Simulation summary

PtSSe in P-3m1, isolated sheet, 2 layers thick | BEEF-vdW | cleavage energy 0.21 J/m²
Y2CI2 in P-3m1, sheet, 3 layers | r²SCAN+D3(BJ) | cleavage energy 0.28 J/m²